| Compound | Space group | System | Functional | Remark | Result |
|---|---|---|---|---|---|
| monoclinic C2I6Se | P21/m, #11 | at a pressure of 3 GPa | LDA | doubtful: the gap is so narrow that the bands may be crossed or inverted | theoretical band-gap energy 0.10 eV |
| Nb2Co | P-3m1 | - | rSCAN | - | electronic DOS in a window of about ±0.2 eV centered on the Fermi energy 0.757 states/eV per atom; spin polarization ratio near the Fermi energy 25.56 %; largest atomic spin magnetic moment 1.573 μ_B |
| A-site-ordered BaNdMn2O6 | - | - | r2SCAN | - | electronic DOS in a window of about ±0.2 eV centered on the Fermi energy 0.102 states/eV per atom; spin polarization ratio near the Fermi energy 100 %; largest atomic spin magnetic moment 3.302 μ_B |
| cubic ScMgRhIr | F-43m, #216 | - | r2SCAN | - | formation energy -0.81 eV per atom |
| tetragonal Ca2RuCu3Ga4 | P-4m2, #115 | - | r2SCAN | - | cell volume per atom 17.4 Å³/atom |
| triclinic MgMoO4·H2O | P-1, #2 | hydrogen interstitial | r2SCAN with HSE06 band edges | - | 300 K emission peak width (FWHM) for capture of a VBM hole by the 0 charge state 0.86 eV |
| trigonal LaSc3(BO3)4 | - | - | r2SCAN | - | strongest IR peak position 1216 cm^-1; integrated molar absorption coefficient of the strongest IR band 7763 km/mol; combined IR intensity of all vibrational modes 22250 km/mol; highest polar longitudinal optical phonon frequency 1415 cm^-1 |
| rhombohedral Bi2Te3(0001)/cubic AlSb(111)B junction | - | - | r2SCAN+rVV10 | - | separation work 0.34 J m⁻²; shortest interatomic distance across the interface 2.70 angstrom |
| C12H11BrO4 | P-1 | - | r2SCAN+rVV10 shifted to the HSE06 gap | - | index of refraction at 589 nm for light polarized 44° from the c-axis 1.60; index of refraction at 50° to the b-axis for a wavelength of 589 nm 1.92; refractive index at 589 nm for light polarized at 34° to a 2.50 |
| tetragonal Zr3Ag2 | I4/mmm, #139 | - | r2SCAN | - | modulus of rigidity (G) 44.4 GPa; Young's modulus E 117 GPa; ν 0.32; density ρ 7.89 g/cm³; incompressibility K 106 GPa; universal elastic anisotropy (AU) 1.4 |
| ZnIn2TeSe3 | P1 | - | r2SCAN+SOC | - | VB spin splitting 0.00 meV; linear-in-k valence-band spin-splitting parameter 0.24 eV Å; conduction-electron spin splitting 0.00 meV; k-linear conduction-band spin-splitting coefficient 0.32 eV Å |
| monoclinic Tl2OsBr4Cl2 | C2/m, #12 | - | r2SCAN+rVV10 | - | mean Os spin magnetic moment including the spin polarization it induces 2 μ_B |
| hexagonal Ba5Ga5Bi | P-6m2, #187 | - | r2SCAN | - | average Bader charge of Ba 1.09 e; average Bader charge of Ga -0.71 e; average Bader charge of Bi -1.88 e |
| orthorhombic LaNiZnGa2 | Imm2, #44 | - | r2SCAN | - | Ni quadrupolar coupling constant CQ (absolute value) 2.71 MHz; highest Ni NQR frequency 1.53 MHz; Zn-site Vzz 2.85 ×10²¹ V/m²; EFG asymmetry parameter η at the Zn site 0.33; Zn quadrupolar coupling constant CQ (absolute value) 8.42 MHz; highest Zn NQR frequency 2.47 MHz |
| C10H5F4MnO2 | P-1 | - | r2SCAN+rVV10 shifted to the HSE06 gap | - | zero-frequency electronic refractive index 1.78; high-frequency dielectric constant ε∞ 3.16; index of refraction n for 589 nm light 1.82; birefringence in the long-wavelength limit 0.099; birefringence (λ = 589 nm) 0.111; νd 30 |
| Ba3(BO3)P | P63/mmc | P on O's site | r2SCAN with HSE06 band edges | further charges may be stable | (+/3+) level's depth below the conduction band minimum 2.15 eV; (−/+) level relative to the valence band maximum 0.92 eV; (−/+) level's depth below the conduction band minimum 1.35 eV |